DFT results

compound & space group & system & theory & remark & result \\
\hline
Zn2InGa5 & Immm & - & r²SCAN & - & 3d-projected local density of states at the Fermi level per eV per zinc atom 0.014; 5s-projected local density of states at the Fermi level per eV per indium atom 0.12; 5p-projected local density of states at the Fermi level per eV per indium atom 0.37; 4s-projected local density of states at the Fermi level per eV per gallium atom 0.12; 4p-projected local density of states at the Fermi level per eV per gallium atom 0.25 \\
Ga2Co3Ta & P-3m1, No. 164 & - & PBEsol & - & plasma frequency of the majority-spin carriers 2.0 eV; majority-spin density of states at the Fermi level 0.21 per eV per atom; EPC constant λ (majority spin) 0.27; λ_tr (majority spin) 0.27; Drude plasma energy ħω_p in the minority-spin channel 0.10 eV; density of states at the Fermi energy in the minority spin channel 0.011 per eV per atom \\
TiNb2O7 & Cm & - & r²SCAN & - & Ti 3d electron count per atom (filled states) 1.9; barycentre of the filled part of the Ti 3d band referenced to the valence band edge E_v -3.06 eV; Nb 4d electron count per atom (filled states) 2.5; barycentre of the filled part of the Nb 4d band referenced to the valence band edge E_v -3.74 eV; O 2p electron count per atom (filled states) 4.8; barycentre of the filled part of the O 2p band referenced to the valence band edge E_v -2.41 eV \\
C30H26N12S2 & P-1 & - & r2SCAN+rVV10 & - & energy above hull (E_hull) 260 meV per atom; atomization energy per atom 5.02 eV/atom; mass density 1.46 g/cc \\
AgBa2LiO4 & P4/mmm, No. 123 & - & r²SCAN & - & Ag 4d electron count per atom (filled states) 9.1; barycentre of the filled part of the Ag 4d band referenced to the valence band edge E_v -4.71 eV; Ba 5p electron count per atom (filled states) 5.9; barycentre of the filled part of the Ba 5p band referenced to the valence band edge E_v -10.57 eV; O 2p electron count per atom (filled states) 5.2; barycentre of the filled part of the O 2p band referenced to the valence band edge E_v -1.51 eV \\
CuNpSbO & P4/nmm, No. 129 & - & r²SCAN & - & formation enthalpy -1.64 eV/atom \\
VMo3Ga2C2 & P3m1 & - & r²SCAN & - & T_MFA 107 K; Θ_CW 107 K; magnon bandwidth 151 meV \\
GaNbAu2 & P4/mmm, No. 123 & - & r²SCAN & - & Au 5d electron count per atom (filled states) 9.5; centroid of the occupied Au 5d PDOS (E_F = 0) -5.24 eV; Nb 4d electron count per atom (filled states) 4.3; centroid of the occupied Nb 4d PDOS (E_F = 0) -2.28 eV; Ga 4s electron count per atom (filled states) 1.3; centroid of the occupied Ga 4s PDOS (E_F = 0) -6.55 eV \\
C11H13N3O9Zn & P-1, No. 2 & - & r2SCAN+rVV10 & - & energy above hull (E_hull) 154 meV per atom; atomization energy per atom 4.87 eV/atom; mass density 1.89 g/cc \\
Mo3V2Ti2 & C2/m, No. 12 & - & r²SCAN & - & bulk modulus 167 GPa \\
Rb4CuSi2O7 & P-1 & - & r2SCAN shifted to the HSE06 gap & - & principal index of refraction at λ = 589 nm with vibration direction 35° from c 1.55; principal refractive index at 589 nm (24° from a) 1.57; index of refraction at 49° to the b-axis for a wavelength of 589 nm 1.64 \\
SnPuCsCl6 & C2, No. 5 & - & r2SCAN+rVV10 & - & formation enthalpy -2.00 eV/atom \\
GaZn2NaO4 & I-42m, No. 121 & -1% biaxial strain in the (110) plane & HSE12 & - & theoretical VBM–CBM gap 3.87 eV \\
Fe4LaRbAs4 & P4/mmm, No. 123 & - & r²SCAN & - & elastic shear modulus 30 GPa; Young's modulus of elasticity 76 GPa \\
TlNaCs2Sb2 & Ibam, No. 72 & - & r2SCAN shifted to the HSE06 gap + SOC & - & refractive index n along [100] at λ = 589 nm 2.83; n_b(589 nm) 3.04; n (E ∥ c, λ = 589 nm) 3.63 \\
PrCuSi & P63/mmc & - & r²SCAN & - & intraband plasma frequency 2.92 eV; Fermi-surface rms average of v_F 3.98 ×10⁵ m/s; resistivity–mean free path product (ρλ) 27.0 ×10⁻¹⁶ Ω m²; minimum plasma frequency 1.60 eV; maximum plasma energy ħω_p 3.39 eV; ρ × λ (best axis) 21.2 ×10⁻¹⁶ Ω m² \\
IrNaSe2 & R3m, No. 160 & - & PBEsol & - & hole eff. mass (directional harmonic avg.) 0.980 mₑ; Hill-averaged shear modulus G_H 22.24 GPa; VRH-averaged elastic modulus E 59.64 GPa; elastic tensor component C11 137.9 GPa; elastic tensor component C12 49.64 GPa \\
C6H4N2O4 & P21/c, No. 14 & - & r2SCAN + SOC & - & SOC-induced valence-band spin splitting 0.00 meV; VB spin-splitting coefficient α 0.00 eV Å; spin-splitting energy ΔE (CB) 0.00 meV; conduction-band spin-splitting constant α 0.00 eV Å \\
In2Sc6CN & P4/mmm, No. 123 & +1.5% shear strain between [110] and [001] & PBEsol & - & DOS within ~0.2 eV of E_F 0.377 states/eV per atom; E_strain 1.076 meV per atom; shear stress component 1.298 GPa \\
Ga2Ba3O6 & I4/mmm, No. 139 & - & HSE06 & - & high-frequency relative permittivity 3.93; refractive index 1.98; optical birefringence 0.086; R (below E_g) 0.108; optical polarizability 20.0 Å³ per formula unit \\
AuCu on SiGe(110) & - & - & r²SCAN & - & γ_int 0.75 J/m2 \\
ZrNb2Tc3 & P4/mmm & - & r²SCAN & - & ρ × λ (worst axis) 14.2 ×10⁻¹⁶ Ω m² \\
Fe3Cr5Mn3Si5 & R3m, No. 160 & -1.5% biaxial strain in the (0001) plane & r²SCAN & doubtful & strain along the (0001) plane normal -0.581 % \\
Rh4La2GeAs3 & P-4m2, No. 115 & - & r²SCAN & - & Ge 4s electron count per atom (filled states) 1.4; centroid of the occupied Ge 4s PDOS (E_F = 0) -9.12 eV; Ge 4p electron count per atom (filled states) 2.6; centroid of the occupied Ge 4p PDOS (E_F = 0) -3.46 eV; As 4s electron count per atom (filled states) 1.5; centroid of the occupied As 4s PDOS (E_F = 0) -11.94 eV \\